At the mBEEF level, L12 Fe3Ga shows a net magnetic moment of 7.27 μB per formula unit.
At the r2SCAN+D3(BJ)+SOC level, C10H24Cu2N4O8 in P-1 (remark: not the ground state) shows a total spin moment of 2.00 μB/formula unit.
At the r2SCAN meta-GGA level, Sc6C4O in C2/m, monoclinic shows a magnetic moment per formula unit of 0.00 μB.
According to r2SCANh, TlBi11In20O48 in C2, monoclinic has a net moment per formula unit of 0.00 μB.
At the r2SCAN meta-GGA level, La2Ni2Ge in Immm shows a net magnetic moment of 0.00 μB/formula unit.
According to DFT (PBE), Mn2PBr in R-3m has a total magnetic moment of 0.00 μB per formula unit.
According to r2SCAN+U, FeOF in Pnma, orthorhombic has a net magnetic moment of 0.00 μB/formula unit.
At the r2SCAN+D4 level, Sb8Te3 in R-3m shows a magnetic moment of 0.00 μB per formula unit.
According to r2SCAN+U, NiGaF5 in Immm, orthorhombic has a net magnetic moment of 0.00 μB/formula unit.
At the r2SCAN meta-GGA level, Y3O4F in Cmc21 shows a magnetic moment of 0.00 μB per formula unit.
According to r2SCAN meta-GGA, KReO4 in Cmcm, orthorhombic has a total magnetic moment of 0.00 μB/formula unit.
At the r2SCAN+U level, V3O4 in P1 shows a net magnetic moment of 0.00 μB per formula unit.
At the DFT-LDA level, SmBi2O4Cl in P4/mmm (remark: other calculations of this phase find no net moment) shows a net magnetic moment of 4.99 μB per formula unit.
According to optB86b-vdW, InOBr in Pmmn has a magnetic moment of 0.00 μB per formula unit.
At the r2SCAN+U level, K3BiCo2W2O12 in P4_2/nnm, tetragonal shows a net magnetic moment of 0.00 μB per formula unit.
At the r2SCAN meta-GGA level, Hf3Ti2Sn in Cmmm, orthorhombic shows a net moment per formula unit of 0.00 μB.
At the HSE06+D3 level, Au3Sb(NO2)4(NO3)16 in P-1, triclinic shows a net magnetic moment of 0.00 μB/formula unit.
At the r2SCAN meta-GGA level, double perovskite NaLa2RuO6 shows a net moment per formula unit of 0.00 μB.
At the DFT (PBEsol) level, CaIn2O4 in Fd-3m shows a total spin moment of 0.00 μB per formula unit.
At the DFT (PBE) level, KV6Au4 in Fddd, orthorhombic shows a magnetic moment of 0.00 μB/formula unit.
According to r2SCAN meta-GGA, La4CuAu2As8 in P2 has a magnetic moment per formula unit of 0.00 μB.
At the r2SCAN+U level, SrCaCu(PO4)2 in P-1, triclinic shows a net moment of 0.00 μB/formula unit.
According to r2SCAN+rVV10, PtSnO4(CO2) in P2/m, monoclinic has a magnetic moment of 0.00 μB/formula unit.
At the r2SCAN+rVV10 level, Li2Mo3N2S4 in Cm, monoclinic shows a net magnetic moment of 0.00 μB per formula unit.
According to DFT (PBE), HfPdGa in P-6m2, hexagonal has a magnetic moment of 0.00 μB per formula unit.
According to r2SCAN+U, K2NiPuO6 in I4/mmm, tetragonal has a net moment per formula unit of 2.0 μB.
At the HSE06 hybrid DFT level, Na2Li4Lu4O9 in C2/m, monoclinic shows a net magnetic moment of 0.00 μB/formula unit.
At the r2SCAN meta-GGA level, Sc2TaNb20S40 in P-1 (remark: the magnetic order is undecided) shows a net moment per formula unit of 1.22 μB.
At the DFT-LDA level, Cr2As in P4/nmm, tetragonal (remark: doubtful; other calculations of this phase find no net moment) shows a total magnetic moment per formula unit of 0.64 μB.
According to r2SCAN meta-GGA, Ca2FeNiO5 in Ima2, orthorhombic (remark: another spin order may be lower) has a magnetic moment per formula unit of 5.99 μB.
At the r2SCAN meta-GGA level, Mn15Ni16Pd in Fm-3m, cubic shows a magnetic moment per formula unit of 71.87 μB.
At the r2SCAN meta-GGA level, Sc3NpS6 in P2_1/m, monoclinic shows a total spin moment of 4.0 μB/formula unit.